Compound & Space group & System & Method & Remark & Result \\
\hline
Zn4P6N12S & I-43m & electron trapped by its own lattice distortion & r2SCAN & - & energy gain of the trapped state over the delocalized state 0.12 eV; trap level below the conduction band edge 1.64 eV; lattice deformation energy 1.52 eV \\
arsenic dioxide & Pnma & self-trapped hole (STH) & r2SCAN+rVV10 & - & energy gain of the trapped state over the delocalized state 0.98 eV; level position above the VBM 2.67 eV; lattice deformation energy 1.69 eV; activation energy for hopping 0.18 eV \\
GaAl3N4 & Pm & self-trapped hole & r2SCAN & no self-trapped carrier was found & energy gain of the trapped state over the delocalized state 0.00 eV \\
GaNa3K6Sb4 & P6_3/mmc & electron trapped by its own lattice distortion & r2SCAN+rVV10 & no self-trapped carrier was found & energy gain of the trapped state over the delocalized state 0.00 eV \\
Bi2TeS2 & R3m & electron trapped by its own lattice distortion & r2SCAN+rVV10 & no self-trapped carrier was found & energy gain of the trapped state over the delocalized state 0.00 eV \\
Ba4Bi2O & I4mm & self-trapped electron & r2SCAN+rVV10 & no self-trapped carrier was found & energy gain of the trapped state over the delocalized state 0.00 eV \\
LiGeSe2 & P-1 & self-trapped hole (STH) & r2SCAN & - & energy gain of the trapped state over the delocalized state 0.41 eV; level position above the VBM 1.37 eV; lattice deformation energy 0.96 eV \\
orthorhombic lanthanum gallate & - & self-trapped hole (STH) & r2SCAN & - & energy gain of the trapped state over the delocalized state 0.43 eV; level position above the VBM 1.19 eV; lattice deformation energy 0.76 eV \\